Ba₂PtHgN [P4/mmm, #123]
functional: MACE-MPA-0 (machine-learned potential)
unit-cell volume (Z = 1): 138.1 Å³

Y₂Re₃In [P6₃/mmc, #194]
functional: r2SCAN meta-GGA
unit cell volume: 235.7 Å³
number of formula units Z: 2

NbW3Mo [Fmm2]
functional: DFT (PBEsol)
unit cell volume (20 atoms): 318.7 Å³
volume per atom: 15.93 Å³

Hg₃AsClI₂ [Pm, #6]
functional: HSE06 hybrid DFT
conventional cell volume (Z = 1): 251.9 Å³
volume per atom: 35.99 Å³

Sr₂Zn₃Al [P6̄m2, #187]
functional: r2SCAN meta-GGA
unit cell volume (6 atoms): 153.2 Å³
volume per atom: 25.53 Å³

In3Ga2P4Sb [R3m]
functional: GFN1-xTB (tight binding)
cell volume (hexagonal axes): 776.7 Å³
number of formula units Z: 3

CuAu-ordered In₀.₅Ga₀.₅Sb
functional: PET-OMAD-S (machine-learned potential)
unit cell volume (4 atoms): 126.0 Å³

Cr₅O₆ [Cmmm, #65]
functional: r2SCAN+U
volume of the conventional unit cell (22 atoms): 233.4 Å³

3R-MoS₂ [R3m, #160]
functional: GFN1-xTB (tight binding)
remark: doubtful: it relaxed to a cell whose proportions differ from the given one's by over 8%
conventional cell volume (hexagonal axes): 160.1 Å³
number of formula units Z: 3

MnRhGe [Ima2, #46]
functional: r2SCAN meta-GGA
unit cell volume: 528.8 Å³
number of formula units Z: 12

SiH3(NH2) [Cmc21]
functional: r2SCAN+D4
unit cell volume: 294.3 Å³
number of formula units Z: 4
volume per atom: 10.51 Å³

CsTh₂Al₄Si₆ [P3̄m1, #164]
functional: r2SCAN meta-GGA
volume of the conventional unit cell (13 atoms): 299.9 Å³

MgSnF₆ [P312, #149]
functional: WC
cell volume V: 101.5 Å³
number of atoms in the cell: 8

CuAu-ordered AlGaAs₂ [P4̄m2, #115]
functional: r2SCAN meta-GGA
unit cell volume: 91.31 Å³
number of formula units Z: 1

TaIr₄Al₅ [P4/mmm, #123]
functional: r2SCAN meta-GGA
conventional cell volume: 140.4 Å³
number of formula units Z: 1

CoNiAl₂ [P4/mmm, #123]
functional: EAM (force field)
conventional cell volume: 52.75 Å³
number of formula units Z: 1

MgHf₂Ti₂Hg₄B₄ [P3̄m1, #164]
functional: DFT (PBEsol)
cell volume: 194.5 Å³
number of formula units Z: 1
volume per atom: 14.96 Å³

Ca₃SbO₆ [R3̄, #148]
functional: r2SCAN meta-GGA
conventional cell volume (hexagonal axes, Z = 6): 864.0 Å³

La₂Mg₃Al [R3̄m, #166]
functional: r2SCAN meta-GGA
volume of the conventional unit cell (hexagonal axes, 18 atoms): 476.1 Å³
volume per atom: 26.45 Å³

NaNbO₂ [R3̄m, #166]
functional: DFT (PBEsol)
unit-cell volume (hexagonal axes, 12 atoms): 130.0 Å³

CsTi₂₄O₆N₂₁ [P3̄1m, #162]
functional: r2SCAN meta-GGA
cell volume (52 atoms): 563.7 Å³

TlNO₂ [P3₁21, #152]
functional: r2SCAN meta-GGA
volume of the conventional unit cell (Z = 3): 195.6 Å³
volume per atom: 16.30 Å³

Co₅GaAs [P4/mmm, #123]
functional: rVV10
unit-cell volume: 87.57 Å³
number of atoms in the cell: 7
volume per atom: 12.51 Å³

L12 NbRu₃
functional: PET-MAD-S 1.6 (machine-learned potential)
unit-cell volume (4 atoms): 58.18 Å³
volume per atom: 14.54 Å³